Computed values

* Zn2SnGeO6 (R3): SevenNet-l3i5 (machine-learned potential) unit cell volume (hexagonal axes, 30 atoms) 334.3 Å³, volume per atom 11.14 Å³
* trigonal ordered Hf0.5Ti0.5Fe2 (P-3m1, No. 164): DFT-PBE unit cell volume 161.6 Å³, number of atoms in the cell 12